With DFT-PBEsol, we obtain for MnP-type CoP a total spin moment per formula unit of 0.00 μB. Calculations on Co2CuRu [Cm] with DFT-r2SCAN (remark: another spin order may be lower) yield a net magnetic moment of 4.50 μB/formula unit. With DFT-HSE06, we obtain for ClLaN2Sr2 [P-3m1] a magnetic moment of 0.00 μB per formula unit. With DFT-r2SCAN, we obtain for MoO8Y2Zr [I-4] a net moment of 0.00 μB/formula unit.